Simulation summary

Within PBEsol+DMFT, NiAs-type vanadium monosulfide (VS) [P63/mmc] (at 10 GPa) is found to have a linear specific heat coefficient γ of 5.180 mJ/(mol K²).
Within PBEsol+DMFT, Co4Ni3Cu [P2/m] (-2% uniaxial strain along [010]) is found to have a linear specific heat coefficient γ of 136.56 mJ/(mol K²).
Within PBEsol+DMFT, a sheet of VPtS4 [C2/m] (2 layers) is found to have a linear specific heat coefficient γ of 16.278 mJ/(mol K²).
Within PBEsol+DMFT, Mn8N [Fm-3m] is found to have a linear specific heat coefficient γ of 33.705 mJ/(mol K²).
Within PBEsol+DMFT, Pd4SnBi [F-43m] is found to have a linear specific heat coefficient γ of 21.870 mJ/(mol K²).
A (110) film of barium vanadium sulfide (BaVS3) (about 11 Å thick, with Te for the outermost S) was studied in PBEsol+DMFT, where its linear specific heat coefficient γ equals 29.360 mJ/(mol K²).
Within PBEsol+DMFT, HfMnGa [I4mm] is found to have a linear specific heat coefficient γ of 1.776 mJ/(mol K²).
LaRhSi2 [Cmcm] (-1% uniaxial strain along [010]) was studied in PBEsol+DMFT, where its linear specific heat coefficient γ equals 5.404 mJ/(mol K²).
TiFe3Al2 [P4/mmm] (-3.6% biaxial strain in the (001) plane) was studied in PBEsol+DMFT, where its linear specific heat coefficient γ equals 30.666 mJ/(mol K²).
Within PBEsol+DMFT, Ni2Co3Pd [P-6m2] (-0.5% biaxial strain in the (11-20) plane) is found to have a linear specific heat coefficient γ of 152.88 mJ/(mol K²).
Within PBEsol+DMFT, Ni5AlSeS [Cmcm] is found to have a linear specific heat coefficient γ of 13.576 mJ/(mol K²).
Within PBEsol+DMFT, a (100) film of VGeSb (about 7 Å thick (on the ordered crystal's own axes), with Ti for the outermost V) is found to have a linear specific heat coefficient γ of 5.478 mJ/(mol K²).
Within PBEsol+DMFT, ZrRhPdAg [Pmmm] is found to have a linear specific heat coefficient γ of 1.804 mJ/(mol K²).
CoPtCu3 [Cm] was studied in PBEsol+DMFT, where its linear specific heat coefficient γ equals 60.25 mJ/(mol K²).
PdPtSe2 [Pmmm] (on the lattice of PdPtS2) was studied in PBEsol+DMFT, where its linear specific heat coefficient γ equals 0.384 mJ/(mol K²).
LaRuPbSi [P21/m] was studied in PBEsol+DMFT, where its linear specific heat coefficient γ equals 4.112 mJ/(mol K²).
CoNi3 [P-6m2] was studied in PBEsol+DMFT, where its linear specific heat coefficient γ equals 69.12 mJ/(mol K²).
Fe2Hf3Si4 [C2/m] was studied in PBEsol+DMFT, where its linear specific heat coefficient γ equals 11.610 mJ/(mol K²).
CaNbB4 [P6/mmm] was studied in PBEsol+DMFT, where its linear specific heat coefficient γ equals 4.974 mJ/(mol K²).
Ti5Mo3C2N2 [C2] was studied in PBEsol+DMFT, where its linear specific heat coefficient γ equals 22.64 mJ/(mol K²).
3R-NbSe2 [R3m] was studied in PBEsol+DMFT, where its linear specific heat coefficient γ equals 8.013 mJ/(mol K²). When NbSe2 (P63/mmc) is measured, the Sommerfeld coefficient is 20.49 mJ/(mol K²).
TiIr2In [I4/mmm] (on the lattice of HfIr2In) was studied in PBEsol+DMFT, where its linear specific heat coefficient γ equals 2.924 mJ/(mol K²).
Within PBEsol+DMFT, TaTiGeSi3 [C2] is found to have a linear specific heat coefficient γ of 3.840 mJ/(mol K²).
VPdCoNi [Pmmm] was studied in PBEsol+DMFT, where its linear specific heat coefficient γ equals 7.152 mJ/(mol K²).
IrCo4 [C2/m] (-2.4% uniaxial strain along [100], other dimensions held) was studied in PBEsol+DMFT, where its linear specific heat coefficient γ equals 47.770 mJ/(mol K²).
Within PBEsol+DMFT, NiAg5 [Cmmm] is found to have a linear specific heat coefficient γ of 10.188 mJ/(mol K²).
Within PBEsol+DMFT, Sc2CoAl4Ge2 [I4/mmm] is found to have a linear specific heat coefficient γ of 5.355 mJ/(mol K²).
Al2MoVN4 [P3m1] was studied in PBEsol+DMFT, where its linear specific heat coefficient γ equals 7.792 mJ/(mol K²).
Ni2Co4Al3 [P-3m1] was studied in PBEsol+DMFT, where its linear specific heat coefficient γ equals 82.197 mJ/(mol K²).
Within PBEsol+DMFT, a (001) film of Ni8Ga2Sb (about 11 Å thick (on the ordered crystal's own axes)) is found to have a linear specific heat coefficient γ of 30.52 mJ/(mol K²).
Within PBEsol+DMFT, Ti2NSb [P63/mmc] is found to have a linear specific heat coefficient γ of 5.756 mJ/(mol K²).
Within PBEsol+DMFT, Al2Co3RhNi2 [Fmmm] is found to have a linear specific heat coefficient γ of 78.072 mJ/(mol K²).